Calculated properties

TiRh4Ir in No. 65
functional: r²SCAN
spectral position of the reflectivity minimum: 520 nm
reflectance at the dip minimum: 68 %

indium in No. 69
functional: r²SCAN
⟨V_Bader⟩(In): 26.7 Å³